Compound	Symmetry	Case	Functional	Superconducting temperature by isotropic Eliashberg theory in r2SCAN, with any correction for spin-orbit coupling [K]
AlRhSc₂	P4/mmm	-	isotropic Eliashberg theory in r2SCAN	1.6
Sc₃O₂S₂	R3̄m	spin-orbit: if heavy	isotropic Eliashberg theory in r2SCAN	20.8